DFT results

Task: estimate the rev-vdW-DF2 result for monoclinic Ga2S3 in Cc, monoclinic.
Answer: volume of the conventional unit cell (Z = 4) 435.2 Å³

Task: estimate the PET-OMAD-S (machine-learned potential) result for Na2ScH5 in P4/mmm, tetragonal.
Answer: volume of the unit cell (8 atoms) 125.7 Å³

Task: estimate the DFT-PBEsol result for spinel Hf3N4.
Answer: conventional cell volume (56 atoms) 725.1 Å³

Q: What does HISS give for Hf2V2C3N in R-3m, rhombohedral?
A: The unit-cell volume (hexagonal axes) is 246.7 Å³ and the number of formula units Z is 3.

Task: estimate the DFT-PBEsol result for In2GaAlS6 in P-6m2, hexagonal.
Answer: cell volume (10 atoms) 206.5 Å³

Q: What does MACE-MPA-0 (machine-learned potential) give for FeB in Cmcm, orthorhombic?
A: The unit cell volume (Z = 4) is 62.60 Å³.

Task: estimate the MACE-MPA-0 (machine-learned potential) result for PbZrO3 in Amm2.
Answer: unit cell volume 152.6 Å³, number of atoms in the cell 10 and volume per atom 15.26 Å³

Q: What does DFT-r2SCAN give for AlSnCu in Ima2, orthorhombic?
A: The volume of the conventional unit cell is 207.2 Å³ and the number of atoms in the cell is 12.

Task: estimate the MACE-MPA-0 (machine-learned potential) result for YLuIn2Al4 in P4/mmm, tetragonal.
Answer: conventional cell volume (8 atoms) 166.4 Å³

Task: estimate the DFT-HSE06 result for Zn2SeTe in I-42d, tetragonal.
Answer: conventional cell volume 415.3 Å³ and number of atoms in the cell 16

Task: estimate the PBE+D3(BJ) result for Sb4Se3Te3 in P1, triclinic.
Answer: cell volume 290.8 Å³ and number of formula units Z 1

Q: What does PBE+U give for NaEuHf2F11 in I4/m, tetragonal?
A: The cell volume is 778.8 Å³, the number of atoms in the cell is 60 and the volume per atom is 12.98 Å³.

Task: estimate the SevenNet-0 (machine-learned potential) result for ScBAs2 in Amm2, orthorhombic.
Answer: unit cell volume 583.3 Å³ and number of formula units Z 8

Task: estimate the DFT-r2SCAN result for Y9Rh4Pd23 in P4/mmm, tetragonal.
Answer: volume of the conventional unit cell 612.7 Å³ and number of formula units Z 1

Q: What does PET-MAD-S 1.6 (machine-learned potential) give for Cd2Zn2S3Se in Amm2, orthorhombic?
A: The cell volume V (16 atoms) is 369.5 Å³.

Task: estimate the PET-OMat-S (machine-learned potential) result for K2PuCl6 in C2/m, monoclinic.
Answer: conventional cell volume (Z = 2) 610.2 Å³

Task: estimate the DFT-PBEsol result for LaNiGa2 in Cmmm, orthorhombic.
Answer: cell volume V 306.6 Å³ and number of formula units Z 4

Task: estimate the r2SCAN+D3(BJ) result for TiReS4 in P-3m1, trigonal.
Answer: volume of the conventional unit cell 222.2 Å³ and number of formula units Z 2

Task: estimate the DFT-PBEsol result for AlB2-type TaB2 in P6/mmm, hexagonal.
Answer: unit-cell volume (Z = 1) 27.15 Å³

Q: What does DFT (LDA) give for RuNi in P4/nmm, tetragonal?
A: The cell volume V (Z = 2) is 46.78 Å³.

Q: What does DFT-r2SCAN give for CoNi2Si6 in Immm, orthorhombic?
A: The volume of the conventional unit cell (18 atoms) is 228.7 Å³.

Q: What does PBE+D3(BJ) give for Sn3ZnO4 in Pmm2?
A: The unit cell volume is 139.0 Å³ and the number of atoms in the cell is 8.

Task: estimate the rVV10 result for C14H10P4 in P-1.
Answer: volume of the conventional unit cell (28 atoms) 333.1 Å³

Task: estimate the CHGNet 0.3.0 (machine-learned potential) result for Nb2MoWO10 in P-4m2, tetragonal.
Answer: unit cell volume 210.2 Å³ and number of formula units Z 1

Q: What does r2SCAN+rVV10 give for PtMoS4 in C2/m?
A: The unit cell volume is 225.9 Å³ and the number of formula units Z is 2.

Task: estimate the DFT-PBEsol result for Au2Pd4Sn3 in P-1, triclinic.
Answer: unit cell volume 159.4 Å³ and number of formula units Z 1

Q: What does BEEF-vdW give for RbLiF2 in Cmcm, orthorhombic?
A: The unit cell volume is 265.8 Å³ and the number of formula units Z is 4.

Task: estimate the PBEsol+D3(BJ) result for wurtzite CdTe in P63mc.
Answer: unit-cell volume 132.9 Å³, number of atoms in the cell 4 and volume per atom 33.24 Å³

Task: estimate the DFT-PBEsol result for Rb2Pt3Se4 in Fmmm, orthorhombic.
Answer: cell volume V (Z = 4) 972.1 Å³ and volume per atom 27.00 Å³

Q: What does DFT-r2SCAN give for MoMnRhSi in F-43m?
A: The unit-cell volume is 214.1 Å³, the number of formula units Z is 4 and the volume per atom is 13.38 Å³.

Q: What does DFT-PBE give for CrZrF6 in Fm-3m, cubic?
A: The unit cell volume (32 atoms) is 561.5 Å³.

Q: What does MACE-MPA-0 (machine-learned potential) give for Ga2TeSe in P4mm, tetragonal?
A: The conventional cell volume is 99.32 Å³ and the number of formula units Z is 1.